Computed values

According to PBEsol+DMFT, intermetallic Nb3Zn (Pm-3m) (same cell size and shape as Zr3Zn) has an electronic heat capacity coefficient γ of 20.836 mJ/(mol K²). At the r2SCAN meta-GGA level, Sn3C5 (tin carbide) (P-43m) shows a mean linear thermal expansion coefficient at 300 K of 5.602 10⁻⁶/K, a mean Grüneisen parameter at 300 K of 1.248, a heat capacity at constant pressure at 300 K of 141.84 J/(mol K) and an entropy at 298.15 K of 136.48 J/(mol K).